{"compound": "Al₆AuCuY₂", "space_group": "P4mm, tetragonal", "method": "PBEsol with spin–orbit coupling", "free-carrier plasma frequency [eV]": 4.0, "v_F,rms [×10⁶ m/s]": 0.66, "logarithmic average phonon frequency ω_log [meV]": 15, "ħω̄_2 [meV]": 22, "electron-phonon coupling constant λ times mean square phonon energy [meV²]": 120, "phonon energy ħω where cumulative λ(ω) reaches λ/2 [meV]": 14}
{"compound": "BaAuAl2", "space_group": "Cmcm", "method": "DFT-r2SCAN", "free-carrier plasma frequency [eV]": 4.1, "v_F,rms [×10⁶ m/s]": 0.62, "spin-summed density of states at the Fermi energy [per eV per atom]": 0.42, "Eliashberg coupling constant λ": 0.40, "electron-phonon coupling parameter for transport": 0.39, "phonon energy at 50% of the integrated transport EPC strength λ_tr [meV]": 17}
{"compound": "Ga₃PtCa₄", "space_group": "Pmm2, orthorhombic", "method": "PBEsol with spin–orbit coupling", "free-carrier plasma frequency [eV]": 3.4, "v_F,rms [×10⁶ m/s]": 0.41, "spin-summed density of states at the Fermi energy [per eV per atom]": 0.64, "Eliashberg coupling constant λ": 0.40, "electron-phonon coupling parameter for transport": 0.51, "phonon energy at 50% of the integrated transport EPC strength λ_tr [meV]": 9.3}
{"compound": "PdTh₂", "space_group": "I4/mcm, tetragonal", "method": "DFT-r2SCAN", "free-carrier plasma frequency [eV]": 3.9, "v_F,rms [×10⁶ m/s]": 0.40, "spin-summed density of states at the Fermi energy [per eV per atom]": 0.92, "Eliashberg coupling constant λ": 0.65, "electron-phonon coupling parameter for transport": 0.62, "phonon energy at 50% of the integrated transport EPC strength λ_tr [meV]": 8.1}
{"compound": "Y4TeS3", "space_group": "P63/mmc", "method": "DFT-r2SCAN", "ω_p (E ∥ a) [eV]": 2.9, "ω_p (E ∥ c) [eV]": 1.6}
{"compound": "Al₂Ru₂YB", "space_group": "P4/mmm, tetragonal", "method": "DFT-r2SCAN", "ω_p (E ∥ a) [eV]": 3.7, "ω_p (E ∥ c) [eV]": 4.2}
{"compound": "CuPtBa₂", "space_group": "R3m, rhombohedral", "method": "PBEsol with spin–orbit coupling", "ω_p (E ∥ a) [eV]": 3.1, "ω_p (E ∥ c) [eV]": 3.1}
{"compound": "tetragonal Ta₅Si₃", "method": "PBEsol with spin–orbit coupling", "free-carrier plasma frequency [eV]": 2.0, "v_F,rms [×10⁶ m/s]": 0.25, "logarithmic average phonon frequency ω_log [meV]": 17, "ħω̄_2 [meV]": 21, "electron-phonon coupling constant λ times mean square phonon energy [meV²]": 150, "phonon energy ħω where cumulative λ(ω) reaches λ/2 [meV]": 16}
{"compound": "SnCu₃", "space_group": "P6₃/mmc, hexagonal", "method": "DFT-r2SCAN", "free-carrier plasma frequency [eV]": 7.4, "v_F,rms [×10⁶ m/s]": 1.08, "logarithmic average phonon frequency ω_log [meV]": 11, "ħω̄_2 [meV]": 14, "electron-phonon coupling constant λ times mean square phonon energy [meV²]": 60, "phonon energy ħω where cumulative λ(ω) reaches λ/2 [meV]": 12}
{"compound": "AlZnIr₂", "space_group": "P4/mmm, tetragonal", "method": "DFT-r2SCAN", "free-carrier plasma frequency [eV]": 6.9, "v_F,rms [×10⁶ m/s]": 1.07, "spin-summed density of states at the Fermi energy [per eV per atom]": 0.22, "Eliashberg coupling constant λ": 0.12, "electron-phonon coupling parameter for transport": 0.12, "phonon energy at 50% of the integrated transport EPC strength λ_tr [meV]": 14}
{"compound": "B1 ThSe", "method": "PBEsol with spin–orbit coupling", "free-carrier plasma frequency [eV]": 5.5, "v_F,rms [×10⁶ m/s]": 0.64, "spin-summed density of states at the Fermi energy [per eV per atom]": 0.71, "Eliashberg coupling constant λ": 0.34, "electron-phonon coupling parameter for transport": 0.37, "phonon energy at 50% of the integrated transport EPC strength λ_tr [meV]": 7.1}
{"compound": "Fe₁₇Y₂C₃", "space_group": "R3̄m, rhombohedral", "method": "DFT-PBEsol", "ω_p for majority-spin electrons [eV]": 1.9, "majority-spin DOS at E_F [per eV per atom]": 0.40, "e–ph coupling parameter λ_maj of majority-spin electrons": 0.31, "majority-spin transport electron-phonon coupling constant": 0.32, "ħω_p (minority spin) [eV]": 1.1, "N(E_F) for minority spin [per eV per atom]": 0.67}